Formula	Space group	Case	Functional	Remark	Result
In4As3P	#215	neutral In-site vacancy, μ_In at the In-rich limit	r²SCAN+rVV10	-	defect formation energy (no ionic relaxation) 4.47 eV
La2IrCu3Ga4	#115	-	r2SCAN	-	ρλ figure of merit along the worst transport axis 31.2 ×10⁻¹⁶ Ω m²
PdAu2Zn6	C2/m	-	r2SCAN	-	reflectance (λ = 450 nm) 66 %; reflectance (λ = 550 nm) 69 %; reflectance (λ = 633 nm) 69 %; reflectance (λ = 650 nm) 69 %
Zn5Ga2Al4	C2/m	-	r2SCAN	-	hyperbolic spectral bandwidth Δ(ħω) 0.00 eV; mean imaginary part of the interband dielectric function from 800 to 2500 nm 101
K2PbCd2Te4	#12	-	r²SCAN+rVV10	-	formation energy per atom -0.79 eV per atom
tetragonal ZrAl3(101) on a hexagonal AcBr3(10-11) substrate	-	-	r²SCAN+rVV10	this method failed a lab check: work of separation	work of separation (WoS) 0.445 J/m2
Hf2Zr8MnSb5	#97	121Sb Mössbauer spectrum	r2SCAN	-	⟨δ⟩ relative to InSb 2.35 mm/s
NbTa2MoB4	Amm2	-	MS-PBEl	-	V/N 11.0 Å³/atom
quaternary Heusler VCoRuSi	-	-	r²SCAN+SOC	-	orbital contribution to the V magnetic moment with spins oriented along the a axis -0.004 μ_B; orbital contribution to the Co magnetic moment with spins oriented along the a axis 0.030 μ_B; orbital contribution to the Ru magnetic moment with spins oriented along the a axis -0.009 μ_B
Ag4TeSe2	P1	-	r2SCAN	-	splitting of the top two valence bands 0.11 eV
Rh3P3I5F	#157	-	r²SCAN+D3(BJ)	-	lowest optical phonon frequency at Γ (imaginary shown as negative) 43.73 cm^-1
CoCr3P6Te2O24	P1	-	r²SCAN+U	-	elastic tensor component C24 -4.7 GPa; elastic tensor component C25 -6.5 GPa; elastic tensor component C26 1.3 GPa; elastic tensor component C34 -5.0 GPa; elastic tensor component C35 0.0 GPa; elastic tensor component C36 -4.2 GPa
PdPtAgAu	#160	-	r2SCAN	-	rigidity modulus 47.8 GPa; Young's modulus 131 GPa; Poisson ratio (ν) 0.37; density 15.6 g/cm^3; bulk modulus under hydrostatic loading 173 GPa; universal anisotropy factor AU 0.90
Nb6AuIn	#200	-	r2SCAN	-	average Bader volume of Nb 17.0 Å³; average Bader volume of Au 22.7 Å³; average Bader volume of In 20.5 Å³
tetragonal Cu2ZnSnS4(100) on a hexagonal ZnO(11-20) substrate	-	-	r²SCAN+rVV10	-	work of separation (WoS) 0.70 J/m2; shortest interatomic distance across the interface 1.74 Å; interface dipole potential 0.36 eV
Sc2ZrN3	#71	-	PBEsol	-	lowest principal resistivity ρ_min at 300 K (phonon scattering only) 9.80 μΩ cm; ratio of the largest to the smallest principal resistivity 1.11; resistivity due to phonon scattering at 77 K, calculated with Ziman's formula 0.36 μΩ cm; phonon-limited temperature coefficient of resistivity α (300 K) 0.519 % per K; electron momentum relaxation time at 300 K (Drude model) 14.7 fs; Drude plasma frequency ωp from PBEsol 5.66 eV
Li2RaP2	#139	-	r²SCAN shifted to the HSE06 gap	-	ordinary refractive index at 589 nm 3.04; refractive index for 589 nm light polarised parallel to the c-axis 3.91
Ta4TeS7	#156	-	r²SCAN+rVV10	-	formation energy per atom -1.07 eV per atom
Sr3Te2S	I4/mmm	S on Te's site, in the growth that favours it most	r²SCAN+rVV10 with HSE06 band edges	-	E_form (EF at midgap) 0.14 eV
Sc6N5	#12	-	r2SCAN	-	elastic tensor component C11 356 GPa; elastic tensor component C12 83.1 GPa; elastic tensor component C13 78.0 GPa; elastic tensor component C22 364 GPa; elastic tensor component C23 78.4 GPa; elastic tensor component C33 375 GPa
Cs6OBr4	#167	-	r²SCAN+rVV10	-	E_hull 12 meV per atom; atomisation energy per atom 3.05 eV per atom; density 4.12 g/cm^3
Mn2NbSe6	#12	-	r²SCAN+SOC	-	magnetocrystalline anisotropy constant 0.10 MJ/m³; magnetic anisotropy ΔE 0.041 meV per magnetic atom; magnetic anisotropy field HK 0.62 T; hardness parameter κ 0.87; upper bound on (BH)_max 33 kJ/m³; spin-only magnetisation 0.41 T
1L SnS supported on ZrN(100)	-	-	r²SCAN+rVV10	-	work per unit area to rigidly separate the interface 0.991 J/m2; interlayer distance 2.95 Å; work function Φ of the contact 2.22 eV; change in vacuum level upon adsorption of the 2D material 1.12 eV
ZrNbRh6	P63/mmc	-	r2SCAN	-	imaginary part of the interband dielectric function at 0.5 eV 103; imaginary part of the interband dielectric function at 0.75 eV 68; imaginary part of the interband dielectric function at 1 eV 47; imaginary part of the interband dielectric function at 1.25 eV 33; imaginary part of the interband dielectric function at 1.5 eV 29; imaginary part of the interband dielectric function at 2 eV 32